Calculated properties

Task: estimate the HSE06 hybrid DFT result for Cs2Pt3Se4 (Fmmm, No. 69).
Answer: unit cell volume (Z = 4) 1101 Å³